[HSE12] tetragonal VNi5P (P4/mmm, #123) (remark: another spin order may be lower): magnetic moment = 2.13 μB/formula unit
[r²SCAN+rVV10] rhombohedral CuSb3 (R-3m, #166): total magnetic moment per formula unit = 0.00 μ_B
[HSE06] tetragonal CaTiN2 (I-42d, #122): magnetic moment = 0.00 μB per formula unit
[r²SCAN+rVV10] VSbP (Immm): magnetic moment = 0.00 μB per formula unit